N12 predicts that GaAl3P2Bi2 in R3m has a unit cell volume (hexagonal axes) of 607.6 Å³ and a number of formula units Z of 3.

DFT-PBEsol gives HFeO2 in P-1, #2 a unit-cell volume of 69.24 Å³, a number of atoms in the cell of 8 and a volume per atom of 8.655 Å³.

DFT-r2SCAN predicts that copper (Cu) has a unit cell volume of 45.73 Å³, a number of atoms in the cell of 4 and a volume per atom of 11.43 Å³.

PET-OMat-S (machine-learned potential) predicts that LaTi2GaC in P4/mmm, #123 has a volume of the conventional unit cell of 94.94 Å³, a number of atoms in the cell of 5 and a volume per atom of 18.99 Å³.

DFT-PBEsol predicts that MnCo in Pm-3m, #221 has a unit-cell volume (Z = 1) of 22.16 Å³ and a volume per atom of 11.08 Å³.

DFT-r2SCAN gives D022 niobium trialuminide a conventional cell volume of 126.1 Å³ and a number of formula units Z of 2.

r²SCAN+U gives CaFe11O16 in Pm, #6 a volume of the conventional unit cell (Z = 1) of 314.2 Å³.

r²SCAN+rVV10 predicts that diarsenic pentaselenide (As2Se5) in Ama2, #40 has a cell volume V of 819.3 Å³, a number of atoms in the cell of 28 and a volume per atom of 29.26 Å³.

Stillinger-Weber (force field) gives CdZn3Te3S in Amm2 a unit cell volume (16 atoms) of 438.5 Å³ and a volume per atom of 27.41 Å³.

r²SCAN+rVV10 gives full-Heusler HfNi2Sn a volume of the unit cell of 238.9 Å³ and a number of atoms in the cell of 16.

DFT-r2SCAN gives CrRh3 in P6_3/mmc, #194 a conventional cell volume (8 atoms) of 108.1 Å³.

DFT-PBEsol gives W2Mo8Cr in C2/m a conventional cell volume (22 atoms) of 331.3 Å³.